First-principles data

CsLi₂Sb (space group Fm3̄m, #225) by SCAN => unit-cell volume (16 atoms) 453.0 Å³
MnNi₂ (space group Immm, #71) by DFT (r2SCAN) => unit-cell volume 68.28 Å³, number of formula units Z 2
AgHg₃Cl₃ (space group P4/mmm, #123) by HSEsol => unit-cell volume (7 atoms) 202.5 Å³
Ti₃Sb (space group Pm3̄n, #223) by hybrid DFT (HSE06) => unit-cell volume 139.3 Å³, number of formula units Z 2
W₂C (space group Pnma, #62) by DFT (r2SCAN) => unit-cell volume 149.0 Å³, number of atoms in the cell 12
HfNbP (space group Pnma) by DFT (r2SCAN) => unit-cell volume 200.9 Å³, number of atoms in the cell 12, volume per atom 16.74 Å³
Sc₆SnSb₅ (space group C2/m, #12) by r2SCAN+rVV10 => unit-cell volume (24 atoms) 604.1 Å³
Fe3CoNi8 (space group Pmmm) by EAM (force field) => unit-cell volume 133.4 Å³, number of formula units Z 1
Co₃Pt₁₂Cu (space group P4/mmm, #123) by DFT (r2SCAN) => unit-cell volume 231.7 Å³, number of atoms in the cell 16
ZrTi₂PdO (space group I4/mcm, #140) by DFT-PBEsol => unit-cell volume 286.4 Å³, number of formula units Z 4
CoGa2Al6 (space group P-62m) by DFT (r2SCAN) => unit-cell volume 140.2 Å³, number of atoms in the cell 9
Cu₂SiS₃ (space group Fdd2, #43) by DFT-PBEsol => unit-cell volume (96 atoms) 1638 Å³
Li₃Ta₅V₃Fe₃Co₅Si₈ (space group R3m, #160) by DFT (r2SCAN) => unit-cell volume (hexagonal axes) 1053 Å³, number of formula units Z 3
C₂₃H₁₁F₅Te₂S₂ (space group P1̄, #2) by BEEF-vdW => unit-cell volume (Z = 2) 1173 Å³, volume per atom 13.64 Å³
hexagonal-diamond Ge by DFT-PBE => unit-cell volume (4 atoms) 96.70 Å³
PbZrO₃ (space group Amm2, #38) by DFT-PBE => unit-cell volume 150.0 Å³, number of formula units Z 2, volume per atom 15.00 Å³